Calculated properties

Within r2SCAN meta-GGA, a B interstitial ($\mathrm{B_{i}}$) in Ba$_2$SrB$_{18}$ (P4/mmm) is found to have a binding energy of one added B atom of -3.53 eV, a volume that one added B atom takes up of 5.2 Å³ and a change of the cell's net moment with one B atom added of 0.00 μB.

FeSi$_4$As$_4$ (P1) was studied in r2SCAN meta-GGA, where its strongest infrared line equals 406 cm-1, its strongest infrared line's intensity equals 600 km/mol, its total infrared intensity equals 3573 km/mol and its highest polar longitudinal frequency equals 441 cm-1.

Within r2SCAN meta-GGA, Sc$_2$TiAlN (P4/mmm) is found to have a unscreened plasma energy of free electrons of 3.08 eV, a least unscreened plasma energy over polarisations of 2.97 eV, a lowest plasmon of 14.51 eV, a sunlight absorbed by an opaque piece of 52 %, a daylight through a 10 nm film of 20 % and a width of hyperbolic range of 0.00 eV.

Within r2SCAN+rVV10, La$_5$P$_4$Se (Immm) is found to have an energy of formation of -1.96 eV/atom.

Ca$_2$Pd$_2$ZnGa (Ibam) was studied in r2SCAN meta-GGA, where its field gradient Vzz (Ca) equals 0.81 ×10²¹ V/m², its field gradient's asymmetry (Ca) equals 0.05, its quadrupole coupling size (Ca) equals 0.797 MHz, its highest NQR line (Ca) equals 0.171 MHz, its field gradient Vzz (Pd) equals 1.25 ×10²¹ V/m² and its field gradient's asymmetry (Pd) equals 0.41.

BaTeSe$_2$ (P2/m) was studied in r2SCAN+rVV10, where its field gradient Vzz (Se) equals -25.6 ×10²¹ V/m² and its field gradient's asymmetry (Se) equals 0.05.

Within DFT (PBEsol), Cd$_3$PCl$_3$ (Pm) is found to have an energy of formation of -0.72 eV/atom.

Within PET-OMat-S (machine-learned potential), Pd$_4$Au$_2$Ag$_3$ (C2/m) is found to have an energy of formation of -0.09 eV/atom.

Ni$_3$O$_2$(BO$_3$) (Pbam) was studied in r2SCAN+U, where its states at the Fermi level equals 0.13 per eV per atom.

Ca$_6$Pd$_5$Zn (Immm) was studied in r2SCAN meta-GGA, where its permittivity at 633 nm (ε1) equals -11 and its permittivity at 633 nm (ε2) equals 7.8.

Ta2Sb3As (P1) was studied in SOGGA (remark: doubtful: it includes the strain energy of another functional's geometry), where its energy of mixing from TaAs2 and TaSb2 in the C2/m structure equals 7.189 meV/atom.

C$_{32}$H$_{20}$N$_4$ (P-1) was studied in r2SCAN+rVV10, where its mean Bader basin volume (C) equals 10.9 Å³, its mean Bader basin volume (H) equals 6.4 Å³ and its mean Bader basin volume (N) equals 16.4 Å³.

Al2PAs (P3m1) was studied in vdW-DF3-opt1, where its theoretical band gap equals 1.64 eV.

C$_9$H$_{16}$B$_{10}$N$_2$ (P-1) was studied in r2SCAN+rVV10, where its volume equals 8.9 Å³/atom.

Within r2SCAN meta-GGA, Cu$_2$SiO$_5$ (P-1) is found to have a density of 4.24 g/cm³, an energy above competing phases of 86 meV/atom, a cohesive energy of 4.77 eV/atom and a states at Fermi level of 0.11 per eV per atom.

Within r2SCAN meta-GGA, Re$_7$B$_3$ (P6$_3$mc) is found to have an elastic constant (C11) of 620 GPa, an elastic constant (C12) of 284 GPa, an elastic constant (C13) of 277 GPa, an elastic constant (C33) of 588 GPa and an elastic constant (C44) of 139 GPa.